## lanthanum disilicate (La2Si2O7) in C2/m, monoclinic
DFT (PBEsol) results
average La-site bond length (6 nearest neighbors): 2.409 Å